Calculated properties

| formula | space group | functional | result |
|---|---|---|---|
| sodium cerium chloride NaCeCl4 | P-1, triclinic | r2SCAN+U | unit cell volume (Z = 2) 326.9 Å³ |
| rhombohedral nickel trifluoride | R-3c, rhombohedral | PBEsol | unit-cell volume (hexagonal axes, 24 atoms) 255.9 Å³ |
| AgSbTe2 (silver antimony telluride) | P4_2/mmc, tetragonal | r2SCAN | unit cell volume (Z = 4) 448.4 Å³ |
| Hg3CdS2TeSe | Imm2, orthorhombic | PBEsol | cell volume V 907.1 Å³; number of formula units Z 4 |
| Si3C | P-3m1, trigonal | LDA | unit cell volume (8 atoms) 114.7 Å³; volume per atom 14.33 Å³ |
| zinc blende ZnS | - | Stillinger-Weber (force field) | volume of the conventional unit cell (8 atoms) 158.0 Å³ |
| TaIrRuAl | R3m | HISS | volume of the conventional unit cell (hexagonal axes) 174.5 Å³; number of atoms in the cell 12; volume per atom 14.54 Å³ |
| RbU2O6 | Imma | r2SCAN+U | volume of the unit cell 702.0 Å³; number of atoms in the cell 36 |
| dysprosium protactinium molybdenum oxide DyPaMoO6 | P4_2nm, tetragonal | r2SCAN | unit-cell volume 250.0 Å³; number of formula units Z 2 |
| intermetallic NiPd14Zn | Amm2, orthorhombic | r2SCAN | cell volume V 469.4 Å³; number of atoms in the cell 32 |
| intermetallic HfTiMo | Amm2, orthorhombic | r2SCAN | conventional cell volume 436.8 Å³; number of formula units Z 8 |
| calcium silver arsenide CaAgAs | P-62m, hexagonal | r2SCAN | unit cell volume (Z = 3) 192.0 Å³ |